Simulation summary

PBE+U gives orthorhombic bixbyite manganese sesquioxide a unit cell volume (Z = 16) of 888.8 Å³.

LAK gives cubic perovskite potassium bismuthate in Pm-3m a volume of the unit cell (Z = 1) of 75.95 Å³.

vdW-DF3-opt1 gives MgNSc2 in R-3m a cell volume V (hexagonal axes) of 206.9 Å³ and a number of atoms in the cell of 12.

WC predicts that Cu2MoRh in P4/mmm has a cell volume of 52.79 Å³, a number of formula units Z of 1 and a volume per atom of 13.20 Å³.

r²SCAN predicts that NiSiTa4 in P4/mcc has a unit cell volume (Z = 2) of 189.1 Å³.

MS2 gives C15 HfZn2 in Fd-3m a volume of the unit cell of 375.1 Å³ and a number of atoms in the cell of 24.

LDA predicts that Ca4Ag3AuP4 in Imm2 has a volume of the conventional unit cell of 468.0 Å³, a number of formula units Z of 2 and a volume per atom of 19.50 Å³.

PBEsol gives CdPbSe2 in P-4m2 a volume of the conventional unit cell (Z = 1) of 133.2 Å³.

r²SCAN gives Bi4Rh4SSe3 in R3 a unit cell volume (hexagonal axes, 36 atoms) of 751.0 Å³.

rVV10 gives HfSSe in C2/m a volume of the conventional unit cell (24 atoms) of 584.1 Å³ and a volume per atom of 24.34 Å³.

r²SCAN gives InNiZnZr in F-43m a cell volume V of 262.9 Å³, a number of formula units Z of 4 and a volume per atom of 16.43 Å³.

vdW-DF2 predicts that HfNbSe3Te in P3m1 has a volume of the conventional unit cell of 169.5 Å³ and a number of atoms in the cell of 6.